{"compound": "Rh2Ge3O9", "space_group": "C2/c, monoclinic", "method": "DFT-r2SCAN", "overpotential of oxygen evolution [V]": 0.38, "free energy of the step from OH to O [eV]": 1.42, "free energy of adsorbed OH [eV]": 0.50, "distance from 1.6 eV of the free energy of the step from OH to O [eV]": 0.18}